ScHO in F-43m, temperature: 300
functional: Boltzmann equation in the hybrid HSE06
κl,avg (HSE06, T = 300 K): 23.7 W/(m K)
LTC in the most thermally resistive direction at room temperature from the phonon Boltzmann equation at the HSE06 level: 23.70 W/(m K)
ratio of largest to smallest principal lattice thermal conductivity at room temperature from the phonon Boltzmann equation at the HSE06 level: 1.00
phonon ⟨Γ/ω⟩ at room temperature (HSE06, BTE): 1.36 %
proportion of lattice thermal conductivity due to interband phonon tunnelling at room temperature (Boltzmann transport, HSE06): 1.03 %